Task: estimate the rev-vdW-DF2 result for Ag2PbAsI (P3m1).
Answer: unit cell volume 138.6 Å³ and number of formula units Z 1